La2PtAg (space group P4/mmm) by r²SCAN => calculated E_gap 0.00 eV